Calculated properties

When tetragonal Mg5Ni2Ge in I4/mcm is calculated with a learned potential, which relaxed it where DFT didn't, the volume, as a learned potential alone relaxes it is 17.75 Å³ per atom, the formation energy, as a learned potential alone relaxes it is -0.159 eV per atom and the energy above rivals, as a learned potential alone relaxes it is 77 meV per atom.
We ran a learned potential, which relaxed it where DFT didn't on rhombohedral Ta2PTe2 in R-3m and found that its volume, as a learned potential alone relaxes it is 22.56 Å³ per atom, its formation energy, as a learned potential alone relaxes it is -0.613 eV per atom and its energy above rivals, as a learned potential alone relaxes it is 89 meV per atom.
When YbAuAs in F-43m is calculated with the learned potential PET-OMATPES, at its own relaxed structure and not DFT's, the volume, as a learned potential alone relaxes it is 22.95 Å³ per atom, the formation energy, as a learned potential alone relaxes it is -0.853 eV per atom and the energy above rivals, as a learned potential alone relaxes it is 120 meV per atom.
We ran a learned potential, which relaxed it where DFT didn't on tetragonal Ni3Be4 in P4/mmm and found that its volume, as a learned potential alone relaxes it is 9.52 Å³ per atom, its formation energy, as a learned potential alone relaxes it is -0.212 eV per atom and its energy above rivals, as a learned potential alone relaxes it is 201 meV per atom.
When orthorhombic LuB2C4 in Cmmm is calculated with a learned potential, which relaxed it where DFT didn't, the volume, as a learned potential alone relaxes it is 9.58 Å³ per atom, the formation energy, as a learned potential alone relaxes it is -0.276 eV per atom and the energy above rivals, as a learned potential alone relaxes it is 102 meV per atom.
We ran a learned potential, which relaxed it where DFT didn't on tetragonal Ca2Au in I4/mmm and found that its volume, as a learned potential alone relaxes it is 28.94 Å³ per atom, its formation energy, as a learned potential alone relaxes it is -0.481 eV per atom and its energy above rivals, as a learned potential alone relaxes it is 67 meV per atom.
When Ba2Ti2O5 in P4/mmm is calculated with a learned potential, which relaxed it where DFT didn't, the volume, as a learned potential alone relaxes it is 14.10 Å³ per atom, the formation energy, as a learned potential alone relaxes it is -3.155 eV per atom and the energy above rivals, as a learned potential alone relaxes it is 63 meV per atom.
When tetragonal KCaBiIBr in P4/nmm is calculated with a learned potential, which relaxed it where DFT didn't, the volume, as a learned potential alone relaxes it is 34.00 Å³ per atom, the formation energy, as a learned potential alone relaxes it is -1.474 eV per atom and the energy above rivals, as a learned potential alone relaxes it is 92 meV per atom.
We ran the learned potential PET-OMATPES, at its own relaxed structure and not DFT's on tetragonal La2Ni2IrBi4 in P4mm and found that its volume, as a learned potential alone relaxes it is 24.41 Å³ per atom, its formation energy, as a learned potential alone relaxes it is -0.483 eV per atom and its energy above rivals, as a learned potential alone relaxes it is 123 meV per atom.
We ran a learned potential, which relaxed it where DFT didn't on tetragonal CsTaO3 in P4mm and found that its volume, as a learned potential alone relaxes it is 17.64 Å³ per atom, its formation energy, as a learned potential alone relaxes it is -2.815 eV per atom and its energy above rivals, as a learned potential alone relaxes it is 53 meV per atom.
When cubic ScRhPdPb in F-43m is calculated with a learned potential, which relaxed it where DFT didn't, the volume, as a learned potential alone relaxes it is 17.23 Å³ per atom, the formation energy, as a learned potential alone relaxes it is -0.682 eV per atom and the energy above rivals, as a learned potential alone relaxes it is 31 meV per atom.
When monoclinic TlAu5Se3 in P2_1/m is calculated with a learned potential, which relaxed it where DFT didn't, the volume, as a learned potential alone relaxes it is 25.44 Å³ per atom, the formation energy, as a learned potential alone relaxes it is 0.048 eV per atom and the energy above rivals, as a learned potential alone relaxes it is 129 meV per atom.
When hexagonal CsV3Sn5 in P6/mmm is calculated with the learned potential PET-OMATPES, at its own relaxed structure and not DFT's, the volume, as a learned potential alone relaxes it is 28.46 Å³ per atom, the formation energy, as a learned potential alone relaxes it is -0.103 eV per atom and the energy above rivals, as a learned potential alone relaxes it is 57 meV per atom.
When hexagonal LiV3O2N2 in P6_3/mmc is calculated with the learned potential PET-OMATPES, at its own relaxed structure and not DFT's, the volume, as a learned potential alone relaxes it is 8.30 Å³ per atom, the formation energy, as a learned potential alone relaxes it is -1.946 eV per atom and the energy above rivals, as a learned potential alone relaxes it is 1 meV per atom.
When monoclinic Na4Zn2B2O7 in C2 is calculated with a learned potential, which relaxed it where DFT didn't, the volume, as a learned potential alone relaxes it is 11.76 Å³ per atom, the formation energy, as a learned potential alone relaxes it is -2.155 eV per atom and the energy above rivals, as a learned potential alone relaxes it is 55 meV per atom.
We ran a learned potential, which relaxed it where DFT didn't on tetragonal Pd4CuGaGe in P4/mmm and found that its volume, as a learned potential alone relaxes it is 14.56 Å³ per atom, its formation energy, as a learned potential alone relaxes it is -0.538 eV per atom and its energy above rivals, as a learned potential alone relaxes it is 57 meV per atom.